Simulation summary

DFT-r2SCAN predicts that the (001) surface of AgMg2AlS4 (I-42m) (ending in half a plane of Mg over 2 S) has a surface energy of 0.91 J/m2.
DFT-r2SCAN predicts that the (112) facet of monoclinic BeMg15O16 (Cm) (remark: may be polar) has a surface energy of 1.54 J/m2.
DFT-r2SCAN gives the (100) facet of monoclinic AlCoSi (P2_1/m) (outermost layer Si, subsurface Al) a surface energy of 1.36 J/m2.
r²SCAN+rVV10 gives the (101) facet of tetragonal SnIn2CdP4 (I-4) a surface energy of 0.93 J/m2.
DFT-r2SCAN gives the (102) facet of tetragonal CuZrSiAs (P4/nmm) a surface energy of 1.35 J/m2.
AM05 predicts that the (11-20) facet of rhombohedral rubidium(I) oxide (R-3m) (8.3 Å thick) has a surface energy of 0.29 J/m2.
DFT-r2SCAN predicts that the (114) facet of tetragonal Ni5B3 (I4/mcm) (spin-unpolarized) has a surface energy of 2.31 J/m2.
DFT-r2SCAN gives the (021) facet of orthorhombic NbSb3O7 (C222_1) (remark: perhaps lowered by a distortion) a surface energy of 0.05 J/m2.
r²SCAN+rVV10 gives the (10-10) facet of hexagonal BiCuCa (P6_3/mmc) (outermost layer half a layer of Ca, subsurface CuBi) a surface energy of 1.05 J/m2.
DFT (LDA) gives the (10-10) facet of trigonal AlCo2Si2 (P-3m1) (13.5 Å thick) (remark: doubtful: it includes the strain energy of another functional's geometry) a surface energy of 2.67 J/m2.
DFT-PBEsol predicts that the (001) facet of cubic Ga12Mg (Im-3) (3.9 Å thick) has a surface energy of 0.69 J/m2.
DFT-r2SCAN predicts that the (100) facet of tetragonal Sn2AuPtSr (P4/nmm) (outermost layer Sn2AuPtSr, subsurface Sn2AuPtSr) has a surface energy of 0.79 J/m2.